Computed values

compound & symmetry & functional & result \\
\hline
W7Nb & P-4m2 & PET-OMat-S (machine-learned potential) & unit cell volume (Z = 1) 133.4 Å³ \\
LiVPtHg & F$\bar{4}$3m & PET-OMat-S+D3(BJ) (machine-learned potential) & unit cell volume 237.1 Å³; number of formula units Z 4 \\
Co$_{7}$Ir & Fm$\bar{3}$m & r2SCAN meta-GGA & unit cell volume (Z = 4) 367.7 Å³ \\
La$_{2}$CoIn$_{5}$Ga$_{5}$ & I$\bar{4}$m2 & r2SCAN meta-GGA & unit cell volume (Z = 2) 597.1 Å³ \\